Boltzmann equation in r2SCAN+U run on orthorhombic VO (Cmcm, #63), temperature: 300 (remark: without scattering by spins) finished: mean lattice thermal conductivity in r2SCAN+U at 300 K = 35.3 W/(m K), lattice thermal conductivity in its worst direction at 300 K by the Boltzmann equation in r2SCAN+U = 31.58 W/(m K), ratio of the best direction's lattice thermal conductivity to the worst's at 300 K by the Boltzmann equation in r2SCAN+U = 1.29